First-principles data

| Compound | Space group | Functional | Result |
|---|---|---|---|
| Ba3NiRuOsO9 | P-3m1 | r²SCAN | unit-cell volume (30 atoms) 404.1 Å³ |
| MnVAs2 | P-3m1 | GGA-PBEsol | unit-cell volume 59.72 Å³; number of formula units Z 1 |